Simulation summary

r²SCAN+U+rVV10 gives ordered WI1.5Cl1.5 [P-62m, No. 189] a density of 5.03 g/cm³.

r2SCAN gives TlNbSe3 [Cmc21, No. 36] a formation energy of -0.73 eV/atom.

r2SCAN predicts that CaBeC2 [Amm2, No. 38] has a density of 2.59 g/cm³, a cohesive energy of 5.27 eV/atom and a states at Fermi level of 0.31 per eV per atom.

r²SCAN+U fit to orders predicts that cubic spinel cobalt ferrite (transition: Curie) has a Curie-Weiss temperature by the fit to orders of -308 K, a magnon bandwidth by the fit to orders of 89 meV and a spin-wave stiffness by the fit to orders of 109 meV Å². Experiment gives it a Curie-Weiss temperature of 812 K (inverse spinel).

r²SCAN+rVV10 predicts that MoSI [C2/m, No. 12] has a volume of 31.5 Å³/atom.

r²SCAN+rVV10 predicts that the orthorhombic iron ditelluride (100) surface (NM calculation) has a work function of 5.01 eV.

r2SCAN predicts that KNb2Se4 [P-3m1] has a volume of 23.1 Å³/atom.

r²SCAN+rVV10 predicts that KPt2Zn [R-3m] has a density of 8.26 g/cm³, a cohesive energy of 3.94 eV/atom and a states at Fermi level of 0.631 per eV per atom.

PBEsol predicts that In2GaN3 [P-3m1, No. 164] has a computed band gap of 0.43 eV.

r2SCAN predicts that ZrFe2Si2 [Pbcm] has a density of 6.39 g/cm³, an energy above competing phases of 18 meV/atom, a cohesive energy of 5.42 eV/atom and a states at Fermi level of 0.44 per eV per atom.

r2SCAN predicts that GdSc2B6 [C2/m, No. 12] has a formation energy of -0.73 eV/atom.

HSE06@PBE gives B3N2P [I-4m2, No. 119] (under biaxial strain of -2% in the (100) plane) a computed band gap of 1.98 eV.

PBE gives Cs3Mn4Te6 [F222, No. 22] a magnetic moment of 0.69 μB/atom.

HSE (33% exact exchange) defect energies in mass action gives 10^18.6 cm⁻³ Na-doped SnS from growth at 290 °C and anion share 1 (remark: an upper limit) a log10 of the compensating charge per cm³ of 12.

r2SCAN predicts that Ba2LaTaO6 [C2/m, No. 12] has a volume of 16.2 Å³/atom.

optB86b-vdW predicts that O2H5Cl [C2/m] (no spin) has a density of 1.56 g/cm³. Measurements on O2H5Cl (solid, P21/c) find a density of 1.46 g/cm³.